Computed values

Q: What does HSE give for Ti_i in TiHf7O16 (P1)?
A: The ε(+4/+3) − Ev is 2.79 eV and the Ec − ε(+4/+3) is 1.96 eV.

Task: estimate the HSE result for interstitial H in Al4SbAs3 (P-43m).
Answer: ε(+1/−1) − Ev 0.73 eV and Ec − ε(+1/−1) 0.63 eV

Q: What does r2SCAN with HSE06 band edges give for O vacancy in BaZn(CO3)F2 (P63/m) (remark: further charges may be stable)?
A: The ε(+2/0) − Ev is 2.77 eV, the Ec − ε(+2/0) is 4.37 eV, the ε(0/−1) − Ev is 6.06 eV, the Ec − ε(0/−1) is 1.09 eV, the ε(−1/−2) − Ev is 6.72 eV and the Ec − ε(−1/−2) is 0.42 eV.

Task: estimate the HSE result for V_Rb in RbOH·H2O (Cmc2_1) (remark: further charges may be stable).
Answer: ε(0/−1) − Ev 1.45 eV and Ec − ε(0/−1) 4.69 eV

Q: What does r2SCAN with HSE06 band edges give for Ca_W in tetragonal calcium tungstate (remark: further charges may be stable)?
A: The ε(+4/+2) − Ev is 0.93 eV, the Ec − ε(+4/+2) is 4.75 eV, the ε(+2/+1) − Ev is 1.05 eV, the Ec − ε(+2/+1) is 4.63 eV, the ε(+1/0) − Ev is 1.72 eV and the Ec − ε(+1/0) is 3.97 eV.

Q: What does HSE give for N on Ge's site in BaGe2 (Pnma) (site 4c at 0.2 0.25 0.46)?
A: The ε(+1/−1) − Ev is 0.86 eV and the Ec − ε(+1/−1) is 0.13 eV.

Q: What does r²SCAN give for Hf on Al's site next to Zn on Al's site in wurtzite AlN (P63mc) (remark: at or just beyond a band edge in HSE06)?
A: The ε(−1/−2) − Ev is 5.33 eV.

Q: What does DD-RSH-CAM give for Vac_O in BaZn3V2O10H2 (R-3m) (site 18h at 0.16 0.84 0.56) (remark: By its imaginary polar vibration the perfect crystal would distort at 0 K, and these numbers are for the undistorted form)?
A: The ε(+2/+1) − Ev is 3.45 eV.

Task: estimate the DD-RSH-CAM result for La_Sr in MgSr2As2 (Cmc2_1) (site 4a at 0 0.04 0) (remark: further charges may be stable).
Answer: ε(+1/0) − Ev 2.00 eV and Ec − ε(+1/0) 0.04 eV

Q: What does HSE give for Rh_Ge in non-crystalline O0.6667Ge0.3333 (mean over sites) (remark: this method failed its lab check; a learned potential made the glass; often metastable)?
A: The ε(−1/−2) − Ev is 4.96 eV and the Ec − ε(−1/−2) is 0.26 eV.

Task: estimate the r2SCAN+rVV10 with HSE06 band edges result for Se on In's site in BaIn2Se4 (Fddd) (site 32h at 0.09 0.3 0.25) (remark: further charges may be stable).
Answer: ε(+3/+2) − Ev 0.14 eV, Ec − ε(+3/+2) 2.53 eV, ε(+2/+1) − Ev 0.15 eV, Ec − ε(+2/+1) 2.52 eV, ε(+1/0) − Ev 1.02 eV and Ec − ε(+1/0) 1.65 eV

Q: What does HSE give for the Sr_Hf–N_O center in monoclinic hafnia?
A: The ε(+3/+2) − Ev is 1.05 eV, the Ec − ε(+3/+2) is 4.63 eV, the ε(−1/−3) − Ev is 2.66 eV and the Ec − ε(−1/−3) is 3.02 eV.

Q: What does HSE give for F_O in GaIn3O6 (Ia-3) (remark: further charges may be stable)?
A: The ε(+1/0) − Ev is 2.72 eV and the Ec − ε(+1/0) is 0.02 eV.

Task: estimate the HSE result for Ga on As's site next to a vacancy of As in zinc-blende GaAs (F-43m) (remark: Ga_As–v_As can rearrange into a lower defect).
Answer: ε(+2/+1) − Ev 0.01 eV, Ec − ε(+2/+1) 1.34 eV, ε(+1/0) − Ev 0.46 eV, Ec − ε(+1/0) 0.89 eV, ε(0/−1) − Ev 0.54 eV and Ec − ε(0/−1) 0.81 eV

Q: What does HSE give for Y_i in Y2MoO12Se3 (P-1)?
A: The ε(+3/+1) − Ev is 2.04 eV, the Ec − ε(+3/+1) is 2.14 eV, the ε(+1/0) − Ev is 3.16 eV and the Ec − ε(+1/0) is 1.03 eV.

Q: What does r2SCAN with HSE06 band edges give for Cl_O in Hf3O3N2 (Cmcm) (site 8f at 0 0.04 0.12)?
A: The ε(+1/0) − Ev is 3.61 eV, the Ec − ε(+1/0) is 0.97 eV and the ε(0/−1) − Ev is 3.79 eV.

Q: What does r2SCAN with HSE06 band edges give for Ge on As's site in zinc-blende AlAs (F-43m)?
A: The ε(0/−1) − Ev is 0.64 eV and the Ec − ε(0/−1) is 1.45 eV.

Task: estimate the HSE result for S vacancy in Th2S5 (Pbcn) (site 8d at 0.1 0.4 0.15).
Answer: ε(+2/0) − Ev 0.38 eV, Ec − ε(+2/0) 2.35 eV, ε(0/−2) − Ev 2.48 eV and Ec − ε(0/−2) 0.25 eV

Q: What does r2SCAN with HSE06 band edges give for La_Sr in SrCaC2O6 (Pmc2_1) (remark: further charges may be stable)?
A: The ε(+1/−1) − Ev is 5.25 eV and the Ec − ε(+1/−1) is 1.54 eV.

Task: estimate the r2SCAN with HSE06 band edges result for Bi_Sc in bismuth scandate (BiScO3) (R3c) (remark: further charges may be stable).
Answer: ε(+2/0) − Ev 1.59 eV and Ec − ε(+2/0) 2.69 eV

Q: What does HSE give for Zn_i in ZnMgO2 (Pmc2_1) (remark: further charges may be stable)?
A: The ε(+2/+1) − Ev is 3.37 eV and the Ec − ε(+2/+1) is 0.49 eV.

Q: What does r2SCAN+rVV10 with HSE06 band edges give for Cl_S in DyKS2 (R-3m) (remark: 4f levels left out)?
A: The ε(+1/0) − Ev is 3.15 eV and the Ec − ε(+1/0) is 0.06 eV.

Q: What does r2SCAN with HSE06 band edges give for Sn_Zn in ordered chalcopyrite zinc tin phosphide?
A: The ε(+2/+1) − Ev is 1.38 eV, the Ec − ε(+2/+1) is 0.29 eV, the ε(+1/0) − Ev is 1.44 eV and the Ec − ε(+1/0) is 0.23 eV.

Q: What does r2SCAN with HSE06 band edges give for As_i in orthorhombic arsenic(V) oxide?
A: The ε(+1/0) − Ev is 3.70 eV and the Ec − ε(+1/0) is 0.07 eV.